According to r²SCAN, Na2CuAsS4 (I-42m) has a unit cell volume of 363.3 Å³ and a number of atoms in the cell of 16.

At the r²SCAN level, ordered Ga0.25Al0.75P0.5As0.5 (P3m1) shows a volume of the conventional unit cell (8 atoms) of 173.2 Å³.

At the r²SCAN level, TlYTe2 (R-3m) shows a cell volume V (hexagonal axes) of 419.5 Å³ and a number of atoms in the cell of 12.

At the r²SCAN level, ReRb2Cs3O6 (C2/m) shows a cell volume (24 atoms) of 492.2 Å³.

At the MACE-MPA-0 (machine-learned potential) level, SrYO (C2/m) shows a cell volume (24 atoms) of 783.8 Å³.

According to HSE06, Ag2Cu3Pt (P-3m1) has a unit-cell volume of 87.29 Å³ and a number of formula units Z of 1.

At the rVV10 level, PbRhZrLi (F-43m) shows a cell volume V of 288.9 Å³ and a number of formula units Z of 4.

At the r²SCAN level, AlIn5As3Sb3 (Amm2) (remark: doubtful: this method may have relaxed the cell to another structure than the given one) shows a unit cell volume (24 atoms) of 611.9 Å³ and a volume per atom of 25.50 Å³.

According to PBEsol, ZnTl2F4 (I4/mmm) has a unit-cell volume of 231.4 Å³ and a number of formula units Z of 2.

According to r2SCAN+rVV10, β-B2O3 (Cmc21) has a cell volume (Z = 4) of 147.4 Å³.

At the r2SCAN+rVV10 level, C6H20CuN10 (P-1) shows a unit-cell volume of 297.1 Å³, a number of atoms in the cell of 37 and a volume per atom of 8.030 Å³.

At the r2SCAN+rVV10 level, Y2SbBr2 (P-3m1) shows a unit cell volume (Z = 1) of 152.3 Å³.

According to mBEEF, PbCsO6I (P312) has a conventional cell volume (9 atoms) of 176.2 Å³ and a volume per atom of 19.58 Å³.

According to PBEsol, D03 GaFe3 has a cell volume of 181.9 Å³ and a number of formula units Z of 4.

At the r²SCAN level, Al5W (P6_322) shows a cell volume V (12 atoms) of 181.3 Å³.

According to PET-OMAD-S (machine-learned potential), LiSr (Pm-3m) has a unit cell volume (Z = 1) of 72.94 Å³.

At the vdW-DF-cx level, ZrSiC2 (P6_3mc) shows a unit-cell volume (8 atoms) of 107.2 Å³.

According to MS1, TiZrSi2O8 (I-4m2) has a unit cell volume of 251.2 Å³ and a number of formula units Z of 2.

At the MACE-MPA-0 (machine-learned potential) level, Ba2SnTaO6 (P4/mmm) shows a unit cell volume (10 atoms) of 150.4 Å³.

According to r²SCAN, Ni3PtZr2Si4 (P-4m2) has a volume of the conventional unit cell (Z = 1) of 141.1 Å³.

At the PET-OMat-S (machine-learned potential) level, IrMgAs2 (R3m) shows a cell volume (hexagonal axes) of 287.1 Å³ and a number of atoms in the cell of 12.

According to PBEsol, ordered Mo0.5W0.5Fe4 (Cmmm) (remark: doubtful: it relaxed to a cell whose proportions differ from the given one's by over 8%) has a conventional cell volume (20 atoms) of 237.2 Å³.

At the OFR2 level, Ru2Ta (Cmmm) shows a volume of the conventional unit cell (12 atoms) of 177.8 Å³ and a volume per atom of 14.82 Å³.

At the r²SCAN level, Mo5W2Nb5 (C2/m) shows a unit cell volume of 397.0 Å³, a number of atoms in the cell of 24 and a volume per atom of 16.54 Å³.